Simulation summary

Compound  Symmetry  Method  Remark  Result
Y4P4TeSe3  Cm  DFT (PBEsol)  -  unit cell volume (24 atoms) 506.4 Å³; volume per atom 21.10 Å³
triclinic Cs₄K₄CrO₅(N₃)₃F  P1  r2SCAN+rVV10  -  unit cell volume (Z = 1) 494.4 Å³
monoclinic Hg₃Tl₆Se₂S  C2/m  r2SCAN+rVV10  -  unit cell volume 714.5 Å³; number of atoms in the cell 24; volume per atom 29.77 Å³
monoclinic ordered Al₀.₂₅Ga₀.₇₅As  Cm  DFT (PBE)  -  unit cell volume (16 atoms) 379.0 Å³; volume per atom 23.69 Å³
trigonal AuCrTe₂  P3̄m1  DFT (PBE)  -  unit cell volume 95.44 Å³; number of atoms in the cell 4; volume per atom 23.86 Å³
tetragonal Hg₂GeSe₄  I4̄  DFT (r2SCAN)  -  unit cell volume 380.7 Å³; number of atoms in the cell 14
tetragonal CaV₂In₄  I4/mmm  PET-OMat-S (machine-learned potential)  not the ground state  unit cell volume (Z = 2) 296.2 Å³; volume per atom 21.16 Å³
orthorhombic RbB₅C  Pmc2₁  DFT (r2SCAN)  -  unit cell volume (Z = 2) 145.5 Å³
Cs2TiTeS2  Cmcm  DFT (r2SCAN)  -  unit cell volume (24 atoms) 824.9 Å³
Ti2SiO6  Fdd2  r2SCAN+U  -  unit cell volume 816.5 Å³; number of formula units Z 8; volume per atom 11.34 Å³
orthorhombic Ti₄MoSi₃  Cmmm  DFT (PBEsol)  -  unit cell volume 231.5 Å³; number of atoms in the cell 16
orthorhombic ScGaN₂  Pna2₁  DFT (r2SCAN)  -  unit cell volume 204.2 Å³; number of formula units Z 4; volume per atom 12.76 Å³
tetragonal Ag₂GeMoN₄  I4̄  hybrid DFT (HSE06)  -  unit cell volume 219.2 Å³; number of atoms in the cell 16
monoclinic AlB₅N₃As₃  C2  PET-OMat-S+D3(BJ) (machine-learned potential)  -  unit cell volume 392.0 Å³; number of atoms in the cell 24
NaMoO3  R-3  DFT (r2SCAN)  -  unit cell volume (hexagonal axes) 376.5 Å³; number of formula units Z 6
TlYSe2  R-3m  r2SCAN+rVV10  -  unit cell volume (hexagonal axes) 342.7 Å³; number of formula units Z 3